Computed values

We ran DFT (PBEsol) on AsGaO3 (#160) and found that its volume of the unit cell (hexagonal axes) is 186.2 Å³ and its number of formula units Z is 3.
When Au4K4SiSn (#5) is calculated with DFT (PBEsol), the volume of the unit cell (20 atoms) is 548.5 Å³.
When CCoMn2V3 (#227) is calculated with DFT (PBE), the volume of the unit cell is 1275 Å³ and the number of formula units Z is 16.
We ran PET-OMat-S (machine-learned potential) on InTi5 (#10) and found that its volume of the unit cell is 107.8 Å³ and its number of formula units Z is 1.
When Ge2LaMgNi2 (#164) is calculated with PET-OMat-S (machine-learned potential), the volume of the unit cell is 107.3 Å³ and the number of atoms in the cell is 6.
When BaF4Sr (#227) is calculated with SevenNet-0+D3(BJ) (machine-learned potential), the volume of the unit cell is 1779 Å³ and the number of formula units Z is 16.
When Al2Hf3PtTi3 (#38) is calculated with RPBE, the volume of the unit cell (Z = 2) is 345.5 Å³.
When AgBr3Cl3Cs2In (#63) is calculated with DFT (r2SCAN), the volume of the unit cell is 1274 Å³ and the number of atoms in the cell is 40.
We ran DFT-LDA on AgAs2In3Se2 (#115) and found that its volume of the unit cell (Z = 1) is 219.7 Å³.
When Br2ClTl3 (#71) is calculated with r2SCAN+rVV10, the volume of the unit cell (Z = 2) is 416.3 Å³.
When GeHoIr (#62) is calculated with DFT (r2SCAN), the volume of the unit cell (12 atoms) is 220.3 Å³.
We ran LAK on chalcopyrite P2SiZn and found that its volume of the unit cell is 311.2 Å³ and its number of formula units Z is 4.
We ran DFT (r2SCAN) on BaYBS4 (C2/m) and found that its volume of the unit cell is 651.4 Å³, its number of atoms in the cell is 28 and its volume per atom is 23.26 Å³.
When TaNiCo4 (F-43m) is calculated with optB88-vdW, the volume of the unit cell (24 atoms) is 282.7 Å³ and the volume per atom is 11.78 Å³.
When L12 Pt3Ti (#221) is calculated with DFT (r2SCAN), the volume of the unit cell is 60.64 Å³ and the number of atoms in the cell is 4.
We ran DFT (PBEsol) on CdGeP2 (R3m) and found that its volume of the unit cell (hexagonal axes, 12 atoms) is 273.7 Å³ and its volume per atom is 22.81 Å³.